{"compound": "Ta2BC", "space_group": "No. 63", "system": "(101) slab", "method": "DFT-r2SCAN", "γ_surf [J m⁻²]": 2.28}
{"compound": "Cd2Mg6SeS7", "space_group": "No. 156", "system": "(11-21) slab", "method": "DFT-r2SCAN", "γ_surf [J m⁻²]": 0.63}
{"compound": "sodium manganese fluoride NaMnF4", "space_group": "No. 14", "system": "(010) slab, outermost layer F, subsurface F", "method": "r2SCAN+U", "γ_surf [J m⁻²]": 0.58}
{"compound": "dipotassium tetrafluoroberyllate", "space_group": "No. 62", "system": "(010) slab, outermost layer F, subsurface K2BeF2", "method": "DFT-r2SCAN", "γ_surf [J m⁻²]": 0.37}